First-principles data

compound; space group; system; theory; result
2H-ScCuO2; P6_3/mmc, hexagonal; -; PBEsol; "lowest Γ-point phonon frequency excluding acoustic modes (imaginary reported as negative) 50.33 cm⁻¹; orientationally averaged electronic relative permittivity ε_r,∞ 6.099; directionally averaged long-wavelength refractive index 2.470; birefringence (n_e − n_o) -0.164"
NaLuO2; P63/mmc; at 4 GPa; r2SCAN; "lowest Γ-point phonon frequency excluding acoustic modes (imaginary reported as negative) 39.43 cm⁻¹; orientationally averaged electronic relative permittivity ε_r,∞ 3.445; directionally averaged long-wavelength refractive index 1.856; birefringence (n_e − n_o) -0.234"
Ti2Cr; Cmcm, orthorhombic; -1.2% axial strain in the [010] direction; PBEsol; lowest Γ-point phonon frequency excluding acoustic modes (imaginary reported as negative) 108.4 cm⁻¹
RuCo2Ag; P3m1, trigonal; -; PBEsol; lowest Γ-point phonon frequency excluding acoustic modes (imaginary reported as negative) 68.53 cm⁻¹
Ba2PBr; R-3m; -; PBEsol; "lowest Γ-point phonon frequency excluding acoustic modes (imaginary reported as negative) 67.09 cm⁻¹; κ_l,avg (300 K) 1.945 W/(m·K); lattice thermal conductivity perpendicular to the c axis at 300 K 2.369 W/(m·K); phonon thermal conductivity along the c-axis at 300 K 1.098 W/(m·K); directionally averaged lattice thermal conductivity at 300 K without isotope scattering 1.955 W/(m·K)"
LaNi2Si; Pmmn; -; SOGGA; lowest Γ-point phonon frequency excluding acoustic modes (imaginary reported as negative) 73.05 cm⁻¹
foordite SnNb2O6; -; uniaxial strain ∥ [100]: -3.6%, transverse dimensions constant; r2SCAN; "lowest Γ-point phonon frequency excluding acoustic modes (imaginary reported as negative) 72.50 cm⁻¹; orientationally averaged electronic relative permittivity ε_r,∞ 6.391; directionally averaged long-wavelength refractive index 2.528"
Hf2TiN; Immm; -; PET-OMat-S (machine-learned potential); lowest Γ-point phonon frequency excluding acoustic modes (imaginary reported as negative) 118.4 cm⁻¹